crystal & symmetry & functional & result \\
\hline
K2IrCl4F2 & C2/m & r²SCAN & electron effective mass m$_n$* (density of states) 5.5 m_0; N$_c$ at 300 K 3.3e+20 cm^-3; energy offset of the next same-spin conduction band 2.03 eV; energy of the opposite-spin conduction band minimum above the CBM 1.81 eV; effective mass of a hole (m*$_h$) 3.9 m_0; DOS effective mass m*$_{DOS}$ (holes) 2.3 m_0 \\
Rb$_2$HgTe$_2$ & Ibam, orthorhombic & r2SCAN+rVV10 & electron effective mass m$_n$* (density of states) 1.2 m_0; N$_c$ at 300 K 3.2e+19 cm^-3; energy offset of the second conduction band from the first 0.71 eV; effective mass of a hole (m*$_h$) 1.5 m_0; DOS effective mass m*$_{DOS}$ (holes) 1.8 m_0; effective density of states in the valence band at 300 K 5.9e+19 cm^-3 \\
NiTa$_2$Te$_2$O$_{10}$ & P$\bar{1}$, triclinic & r2SCAN+U & electron effective mass m$_n$* (density of states) 3.0 m_0; N$_c$ at 300 K 1.3e+20 cm^-3; energy offset of the next same-spin conduction band 0.02 eV; effective mass of a hole (m*$_h$) 8.8 m_0; DOS effective mass m*$_{DOS}$ (holes) 7.7 m_0; effective density of states in the valence band at 300 K 5.3e+20 cm^-3 \\
C$_{10}$H$_9$O$_3$N$_2$Cl·H$_2$O & P1, triclinic & r2SCAN+rVV10 & electron effective mass m$_n$* (density of states) 3.4 m_0; N$_c$ at 300 K 1.6e+20 cm^-3; energy offset of the second conduction band from the first 1.07 eV; effective mass of a hole (m*$_h$) 4.1 m_0; DOS effective mass m*$_{DOS}$ (holes) 7.7 m_0; effective density of states in the valence band at 300 K 5.3e+20 cm^-3 \\
CaCo3(CO3)4 & P1 & r2SCAN+U & electron effective mass m$_n$* (density of states) 24 m_0; N$_c$ at 300 K 3e+21 cm^-3; energy offset of the next same-spin conduction band 0.01 eV; effective mass of a hole (m*$_h$) 16 m_0; DOS effective mass m*$_{DOS}$ (holes) 15 m_0; effective density of states in the valence band at 300 K 1.5e+21 cm^-3 \\
Li2HfS3 & C2/m & r²SCAN & electron effective mass m$_n$* (density of states) 0.68 m_0; N$_c$ at 300 K 1.4e+19 cm^-3; energy offset of the second conduction band from the first 0.57 eV; effective mass of a hole (m*$_h$) 0.88 m_0; DOS effective mass m*$_{DOS}$ (holes) 2.1 m_0; effective density of states in the valence band at 300 K 7.5e+19 cm^-3 \\
Na$_6$PdF$_8$ & Fm$\bar{3}$m, cubic & r²SCAN & electron effective mass m$_n$* (density of states) 7.9 m_0; N$_c$ at 300 K 5.6e+20 cm^-3; energy offset of the next same-spin conduction band 0.00 eV; effective mass of a hole (m*$_h$) 13 m_0; DOS effective mass m*$_{DOS}$ (holes) 10 m_0; effective density of states in the valence band at 300 K 8.1e+20 cm^-3 \\
Sc$_2$SnSe$_4$ & Fd$\bar{3}$m, cubic & r2SCAN+rVV10 & electron effective mass m$_n$* (density of states) 1.1 m_0; N$_c$ at 300 K 3.1e+19 cm^-3; energy offset of the second conduction band from the first 0.00 eV; effective mass of a hole (m*$_h$) 0.58 m_0; DOS effective mass m*$_{DOS}$ (holes) 3.5 m_0; effective density of states in the valence band at 300 K 1.7e+20 cm^-3 \\
Na6Po2O & P-3m1 & r²SCAN & electron effective mass m$_n$* (density of states) 0.17 m_0; N$_c$ at 300 K 1.7e+18 cm^-3; energy offset of the second conduction band from the first 1.92 eV; effective mass of a hole (m*$_h$) 1.2 m_0; DOS effective mass m*$_{DOS}$ (holes) 1.7 m_0; effective density of states in the valence band at 300 K 5.5e+19 cm^-3 \\
CuScSnTe2Se & Cmcm & r²SCAN & electron effective mass m$_n$* (density of states) 1.6 m_0; N$_c$ at 300 K 5e+19 cm^-3; energy offset of the second conduction band from the first 0.04 eV; effective mass of a hole (m*$_h$) 0.55 m_0; DOS effective mass m*$_{DOS}$ (holes) 0.87 m_0; effective density of states in the valence band at 300 K 2e+19 cm^-3 \\
SrSiAs2 & C2/c & r2SCAN+rVV10 & electron effective mass m$_n$* (density of states) 0.45 m_0; N$_c$ at 300 K 7.5e+18 cm^-3; energy offset of the second conduction band from the first 0.18 eV; effective mass of a hole (m*$_h$) 1.9 m_0; DOS effective mass m*$_{DOS}$ (holes) 3.9 m_0; effective density of states in the valence band at 300 K 1.9e+20 cm^-3 \\
K$_2$BeGeSe$_4$ & I$\bar{4}$, tetragonal & r2SCAN+rVV10 & electron effective mass m$_n$* (density of states) 4.8 m_0; N$_c$ at 300 K 2.6e+20 cm^-3; energy offset of the second conduction band from the first 1.37 eV; effective mass of a hole (m*$_h$) 0.71 m_0; DOS effective mass m*$_{DOS}$ (holes) 0.71 m_0; effective density of states in the valence band at 300 K 1.5e+19 cm^-3 \\
Cs6US6 & R-3 & r2SCAN+rVV10 & electron effective mass m$_n$* (density of states) 27 m_0; N$_c$ at 300 K 3.5e+21 cm^-3; energy offset of the second conduction band from the first 0.33 eV; effective mass of a hole (m*$_h$) 2.7 m_0; DOS effective mass m*$_{DOS}$ (holes) 7.2 m_0; effective density of states in the valence band at 300 K 4.8e+20 cm^-3 \\
SrCa$_3$Se$_4$ & P4/mmm, tetragonal & r2SCAN+rVV10 & electron effective mass m$_n$* (density of states) 0.93 m_0; N$_c$ at 300 K 2.3e+19 cm^-3; energy offset of the second conduction band from the first 0.00 eV; effective mass of a hole (m*$_h$) 0.77 m_0; DOS effective mass m*$_{DOS}$ (holes) 1.4 m_0; effective density of states in the valence band at 300 K 4.2e+19 cm^-3 \\
KGaCr$_2$O$_8$ & P$\bar{3}$, trigonal & r²SCAN & electron effective mass m$_n$* (density of states) 3.6 m_0; N$_c$ at 300 K 1.7e+20 cm^-3; energy offset of the second conduction band from the first 0.27 eV; effective mass of a hole (m*$_h$) 3.7 m_0; DOS effective mass m*$_{DOS}$ (holes) 13 m_0; effective density of states in the valence band at 300 K 1.1e+21 cm^-3 \\
Sr$_6$CdHf(BO$_3$)$_6$ & R$\bar{3}$, rhombohedral & r²SCAN & electron effective mass m$_n$* (density of states) 0.64 m_0; N$_c$ at 300 K 1.3e+19 cm^-3; energy offset of the second conduction band from the first 0.56 eV; effective mass of a hole (m*$_h$) 6.4 m_0; DOS effective mass m*$_{DOS}$ (holes) 9.0 m_0; effective density of states in the valence band at 300 K 6.8e+20 cm^-3 \\
SrIn$_4$S$_7$ & Pmmn, orthorhombic & r2SCAN+rVV10 & electron effective mass m$_n$* (density of states) 0.28 m_0; N$_c$ at 300 K 3.7e+18 cm^-3; energy offset of the second conduction band from the first 0.04 eV; effective mass of a hole (m*$_h$) 1.3 m_0; DOS effective mass m*$_{DOS}$ (holes) 2.4 m_0; effective density of states in the valence band at 300 K 9.3e+19 cm^-3 \\
Li$_2$CaSnF$_8$ & I$\bar{4}$, tetragonal & r²SCAN & electron effective mass m$_n$* (density of states) 0.90 m_0; N$_c$ at 300 K 2.2e+19 cm^-3; energy offset of the second conduction band from the first 4.10 eV; effective mass of a hole (m*$_h$) 8.5 m_0; DOS effective mass m*$_{DOS}$ (holes) 19 m_0; effective density of states in the valence band at 300 K 2.1e+21 cm^-3 \\
InAlTe2 & I-42d & r2SCAN+rVV10 & electron effective mass m$_n$* (density of states) 0.99 m_0; N$_c$ at 300 K 2.5e+19 cm^-3; energy offset of the second conduction band from the first 0.45 eV; effective mass of a hole (m*$_h$) 0.58 m_0; DOS effective mass m*$_{DOS}$ (holes) 0.88 m_0; effective density of states in the valence band at 300 K 2.1e+19 cm^-3 \\
NaLiNpO4 & Imma & r²SCAN & electron effective mass m$_n$* (density of states) 12 m_0; N$_c$ at 300 K 9.9e+20 cm^-3; energy offset of the next same-spin conduction band 0.00 eV; DOS effective mass m*$_{DOS}$ (holes) 40 m_0; effective density of states in the valence band at 300 K 6.3e+21 cm^-3; energy separation to the next valence band of the same spin 0.00 eV \\
RbKMnO$_4$ & Pnma, orthorhombic & r2SCAN+U & electron effective mass m$_n$* (density of states) 2.4 m_0; N$_c$ at 300 K 9.5e+19 cm^-3; energy offset of the next same-spin conduction band 0.00 eV; energy of the opposite-spin conduction band minimum above the CBM 0.91 eV; effective mass of a hole (m*$_h$) 6.1 m_0; DOS effective mass m*$_{DOS}$ (holes) 4.3 m_0 \\
SiCl3F & Pnma & r2SCAN+rVV10 & electron effective mass m$_n$* (density of states) 0.60 m_0; N$_c$ at 300 K 1.2e+19 cm^-3; energy offset of the second conduction band from the first 0.59 eV; effective mass of a hole (m*$_h$) 6.6 m_0; DOS effective mass m*$_{DOS}$ (holes) 9.9 m_0; effective density of states in the valence band at 300 K 7.8e+20 cm^-3 \\
NaNiAsO4 & R-3 & r2SCAN+U & electron effective mass m$_n$* (density of states) 0.45 m_0; N$_c$ at 300 K 7.7e+18 cm^-3; energy offset of the next same-spin conduction band 0.58 eV; effective mass of a hole (m*$_h$) 11 m_0; DOS effective mass m*$_{DOS}$ (holes) 11 m_0; effective density of states in the valence band at 300 K 9.1e+20 cm^-3 \\
Rb$_3$Co(CN)$_6$ & P2$_1$/c, monoclinic & r²SCAN & electron effective mass m$_n$* (density of states) 19 m_0; N$_c$ at 300 K 2.1e+21 cm^-3; energy offset of the second conduction band from the first 0.00 eV; effective mass of a hole (m*$_h$) 22 m_0; DOS effective mass m*$_{DOS}$ (holes) 19 m_0; effective density of states in the valence band at 300 K 2.1e+21 cm^-3 \\